formula, symmetry, functional, unit cell volume (Z = 2) [Å³]
LaYGaSn, Amm2, TM, 217.6